Task: estimate the SOGGA result for CaAgAs2 (space group P4/nmm).
Answer: density of states within about 0.2 eV of the Fermi level 0.578 states/eV per atom

Q: What does DFT (PBEsol) give for Hf2CoIn (space group P4/mmm)?
A: The density of states within about 0.2 eV of the Fermi level is 1.025 states/eV per atom, the mean Fermi velocity is 2.629 10⁵ m/s, the spin polarisation near the Fermi level is 3.59 %, the shear modulus (Hill average) is 31.04 GPa, the Young's modulus (Hill average) is 85.96 GPa and the elastic constant C11 is 183.2 GPa.

Task: estimate the rSCAN result for Pd2Ga2Al (space group P-3m1).
Answer: density of states within about 0.2 eV of the Fermi level 0.224 states/eV per atom

Task: estimate the DFT (r2SCAN) result for Ta5Co (space group C2/m).
Answer: density of states within about 0.2 eV of the Fermi level 0.674 states/eV per atom

Q: What does DFT (r2SCAN) give for IrRuZnGa (space group F-43m) (+1% biaxial strain in the (110) plane)?
A: The density of states within about 0.2 eV of the Fermi level is 0.894 states/eV per atom, the mean Fermi velocity is 4.541 10⁵ m/s, the energy relative to the unstrained cell is 3.141 meV/atom and the mean in-plane stress, positive in tension is 3.758 GPa.

Task: estimate the DFT (LDA) result for a Nb3MoRu2(010) slab (space group Cmmm) (13.4 Å thin film).
Answer: density of states within about 0.2 eV of the Fermi level 0.814 states/eV per atom

Q: What does DFT (PBEsol) give for Zr2WGe2 (space group P4/mbm)?
A: The density of states within about 0.2 eV of the Fermi level is 0.298 states/eV per atom.

Task: estimate the DFT (LDA) result for Ca2Co3Au (space group R-3m).
Answer: density of states within about 0.2 eV of the Fermi level 0.901 states/eV per atom, spin polarisation near the Fermi level -44.19 %, largest spin moment on one atom 1.231 μB, magnetocrystalline anisotropy (positive for an easy axis) 0.077 meV/atom, magnetocrystalline anisotropy per volume (positive for an easy axis) 0.798 MJ/m³ and orbital moment of the most magnetic element 0.073 μB

Q: What does DFT (PBEsol) give for CaTiRhP2 (space group I-4m2) (same cell size and shape as CaMnRhP2)?
A: The density of states within about 0.2 eV of the Fermi level is 0.895 states/eV per atom.

Task: estimate the hybrid DFT (HSE06) result for a thin (110)-oriented layer of Hf2RhZn (about 9 Å thick, with copper in place of the outermost rhodium).
Answer: density of states within about 0.2 eV of the Fermi level 0.714 states/eV per atom

Q: What does OFR2 give for As4Te3 (space group R-3m) (+1.6% equibiaxial strain in (0001), other strain components zero)?
A: The density of states within about 0.2 eV of the Fermi level is 0.061 states/eV per atom.

Task: estimate the HSE06+D3(BJ) result for NbO2 (space group Fmm2).
Answer: density of states within about 0.2 eV of the Fermi level 0.318 states/eV per atom and mean Fermi velocity 3.896 10⁵ m/s

Task: estimate the DFT (PBEsol) result for CoGaS (space group Pmn21) (on the lattice of IrGaS).
Answer: density of states within about 0.2 eV of the Fermi level 0.568 states/eV per atom

Q: What does r²SCAN+D3(BJ)-ATM give for TaMo3 (space group Immm) ([010]–[001] shear strain: +1.5%)?
A: The density of states within about 0.2 eV of the Fermi level is 0.438 states/eV per atom, the mean Fermi velocity is 7.637 10⁵ m/s, the energy relative to the unstrained cell is 1.721 meV/atom and the shear stress is 2.320 GPa.

Task: estimate the SCAN result for Hf2NbMn3 (space group R-3m).
Answer: density of states within about 0.2 eV of the Fermi level 0.805 states/eV per atom, spin polarisation near the Fermi level -36.50 % and largest spin moment on one atom 2.341 μB

Q: What does WC give for Ca2AgAu (space group Fm-3m)?
A: The density of states within about 0.2 eV of the Fermi level is 0.722 states/eV per atom and the mean Fermi velocity is 6.194 10⁵ m/s.

Task: estimate the DFT (r2SCAN) result for Ag3Sn4 (space group R-3m) (same cell size and shape as Ag3Al4) (remark: doubtful: the k-mesh, or the interpolation on it, may be too coarse).
Answer: density of states within about 0.2 eV of the Fermi level 0.301 states/eV per atom

Task: estimate the DFT (PBEsol) result for SrRuZnP (space group P4/nmm).
Answer: density of states within about 0.2 eV of the Fermi level 0.457 states/eV per atom

Task: estimate the mBEEF result for the (100) surface of LaCu2GaGe (space group P4/nmm) (8.4 Å film).
Answer: density of states within about 0.2 eV of the Fermi level 0.729 states/eV per atom

Q: What does HSE12s give for an Au3Cu(100) slab (space group Pmmn) (11.6 Å thin film) (remark: doubtful)?
A: The density of states within about 0.2 eV of the Fermi level is 0.243 states/eV per atom.

Q: What does hybrid DFT (HSE06) give for PbNiBiF (space group P4/nmm)?
A: The density of states within about 0.2 eV of the Fermi level is 0.378 states/eV per atom.

Task: estimate the r²SCAN+SOC result for a HfZr4C4N(110) slab (space group I4/mmm) (9.3 Å thin film).
Answer: density of states within about 0.2 eV of the Fermi level 0.157 states/eV per atom

Task: estimate the r²SCAN+D3(BJ) result for a 2D sheet of Ti2PSe2 (bilayer, parallel stacking, Se over Se).
Answer: density of states within about 0.2 eV of the Fermi level 0.382 states/eV per atom and binding energy of the two layers 0.342 J/m²

Q: What does DFT (r2SCAN) give for a Sc3O(11-20) slab (space group P6322) (11.1 Å thin film)?
A: The density of states within about 0.2 eV of the Fermi level is 1.128 states/eV per atom.

Q: What does DFT (r2SCAN) give for Ga5NAs3P (space group R3m)?
A: The density of states within about 0.2 eV of the Fermi level is 0.054 states/eV per atom.

Task: estimate the hybrid DFT (HSE06) result for Ti2Cu3 (space group P4/nmm) ([100]–[001] shear strain: +2.25%).
Answer: density of states within about 0.2 eV of the Fermi level 0.289 states/eV per atom, spin polarisation near the Fermi level -1.02 %, largest spin moment on one atom 0.473 μB, energy relative to the unstrained cell 1.852 meV/atom and shear stress 1.869 GPa

Q: What does mBEEF give for HgTaNi2 (space group P4/mmm)?
A: The density of states within about 0.2 eV of the Fermi level is 0.403 states/eV per atom and the mean Fermi velocity is 4.445 10⁵ m/s.

Task: estimate the DFT (LDA) result for Nb2Se (space group P4/nmm).
Answer: density of states within about 0.2 eV of the Fermi level 0.635 states/eV per atom

Q: What does DFT (r2SCAN) give for SrMg2Ag (space group Cmcm) (remark: doubtful: the k-mesh, or the interpolation on it, may be too coarse)?
A: The density of states within about 0.2 eV of the Fermi level is 0.507 states/eV per atom.

Task: estimate the MS2 result for Ti2MoPd (space group Fm-3m).
Answer: density of states within about 0.2 eV of the Fermi level 0.417 states/eV per atom and mean Fermi velocity 3.584 10⁵ m/s

Task: estimate the DFT (PBEsol) result for the (001) surface of BaPd8P2 (space group C2/m) (15.0 Å film).
Answer: density of states within about 0.2 eV of the Fermi level 0.363 states/eV per atom

Task: estimate the rSCAN result for Ru2Al3 (space group I4/mmm) (remark: doubtful: the average over energy may be far from the value at the Fermi level itself, and can even change the other way).
Answer: density of states within about 0.2 eV of the Fermi level 0.232 states/eV per atom